DFT results

Formula & Symmetry & Method & Remark & Result \\
\hline
Ga4SiGeTe2 & I-4 & DFT-HSE06 & - & unit cell volume 421.8 Å³; number of atoms in the cell 16 \\
Rb2Cd3Sn2S8 & #2 & r²SCAN+rVV10 & - & cell volume (Z = 1) 414.9 Å³ \\
Gd3AlO & #221 & DFT-r2SCAN & - & volume of the unit cell (5 atoms) 109.3 Å³; volume per atom 21.86 Å³ \\
Ta4W & #166 & DFT-HSE06 & - & unit cell volume (hexagonal axes) 263.7 Å³; number of formula units Z 3 \\
Cu2Ga2Se3Te & #5 & DFT-PBEsol & - & volume of the conventional unit cell (16 atoms) 363.6 Å³; volume per atom 22.72 Å³ \\
KNaW2O6 & #123 & DFT-r2SCAN & - & unit cell volume 118.6 Å³; number of formula units Z 1; volume per atom 11.86 Å³ \\
vanadium(IV) sulfide & #186 & r²SCAN+D3(BJ)-ATM & not the ground state; doubtful & cell volume V 103.6 Å³; number of formula units Z 2 \\
BaSr2Te3 & #15 & HSE12s & - & unit cell volume 950.1 Å³; number of atoms in the cell 24; volume per atom 39.59 Å³ \\
PtNi3 & #194 & DFT-r2SCAN & - & conventional cell volume (Z = 2) 95.63 Å³ \\
Mg2La4HgSn & #47 & DFT-PBEsol & - & volume of the unit cell (Z = 1) 234.0 Å³ \\
CSi7 & #146 & DFT (LDA) & - & volume of the conventional unit cell (hexagonal axes) 366.4 Å³; number of formula units Z 3 \\
B19 NbPt & - & DFT-r2SCAN & - & unit cell volume (4 atoms) 65.16 Å³ \\
Cd5Sn3 & P4/mmm & DFT-HSE06 & - & cell volume 195.9 Å³; number of atoms in the cell 8; volume per atom 24.48 Å³ \\
MnNi2Si & Fm-3m & DFT-r2SCAN & - & cell volume (16 atoms) 181.8 Å³; volume per atom 11.36 Å³ \\
Rb2TeBr4 & #123 & r²SCAN+rVV10 & - & unit cell volume 267.1 Å³; number of atoms in the cell 7 \\
Cu3ScS3 & P63/mmc & DFT-HSE06 & - & volume of the unit cell (Z = 2) 235.3 Å³ \\